Task: estimate the PBEsol+DMFT at 600 K with a fixed double counting result for Cr₃Zn₂N (P4₁32) (double counting: fixed, bands: pbesol, kelvin: 600).
Answer: magnetic ions' share of the states at the poorer edge of the gap by DMFT, taken as 0 if there is no gap or a wide band sets it 0.00 % and electronic heat capacity coefficient by DMFT 24.6 mJ/(mol K²)